Ra2AlCmO5 (space group P21/m) was studied in r²SCAN, where its mean electron effective mass equals 0.38 m_e. chalcopyrite zinc silicon diphosphide was studied in r²SCAN, where its electronic permittivity by r2SCAN equals 9.49. Measurements on it find an electronic permittivity of 9.68 (along c, 300 K, infrared reflectivity). Within r²SCAN, tetragonal La4Ir2Pt (space group I-42d, No. 122) is found to have an absorption of a small sphere in water (400 to 700 nm) of 13 μm²/μm³ and an absorption of a small sphere in water (700 to 1350 nm) of 5.2 μm²/μm³. Within r²SCAN, monoclinic Pd4AuB (space group C2/c, No. 15) is found to have a nearest neighbours (Pd–B) of 2.05 Å and a nearest neighbours (Pd–Au) of 2.80 Å.